Calculated properties

Q: What does DFT-PBEsol give for hexagonal Hf5In2B8 in P-6m2?
A: The unit cell volume (Z = 1) is 183.9 Å³.

Task: estimate the r2SCAN+U result for trigonal Ni2MnCl6 in P-31m.
Answer: unit cell volume (9 atoms) 200.2 Å³

Q: What does DFT-PBEsol give for hexagonal V3Mn3Sn2 in P-6m2?
A: The unit cell volume (Z = 1) is 112.6 Å³ and the volume per atom is 14.08 Å³.

Q: What does MACE-MPA-0 (machine-learned potential) give for Ta2TiSi6 in C222?
A: The unit cell volume is 258.1 Å³, the number of formula units Z is 2 and the volume per atom is 14.34 Å³.

Q: What does MACE-MPA-0 (machine-learned potential) give for orthorhombic Ti3Ru in Immm?
A: The unit cell volume (8 atoms) is 124.8 Å³.

Q: What does DFT-r2SCAN give for BaCd2GeSi in I4mm?
A: The unit cell volume is 244.4 Å³ and the number of formula units Z is 2.

Q: What does DFT-r2SCAN give for LaCu5Sn in Pnma?
A: The unit cell volume (Z = 4) is 450.5 Å³.

Task: estimate the DFT-r2SCAN result for tetragonal FeCuGe4 in I4/mcm.
Answer: unit cell volume (Z = 4) 356.2 Å³

Q: What does DFT-r2SCAN give for Y4C7 in P21/c?
A: The unit cell volume (Z = 4) is 636.7 Å³ and the volume per atom is 14.47 Å³.

Q: What does DFT-HSE06 give for Ba2GeTe4 in P21/m?
A: The unit cell volume is 542.0 Å³ and the number of atoms in the cell is 14.

Task: estimate the r2SCAN+D3(BJ) result for monoclinic AsS2 in C2/m.
Answer: unit cell volume 247.9 Å³, number of atoms in the cell 12 and volume per atom 20.66 Å³

Q: What does DFT-r2SCAN give for Rb2BaCu2H6 in C2/m?
A: The unit cell volume (22 atoms) is 413.8 Å³.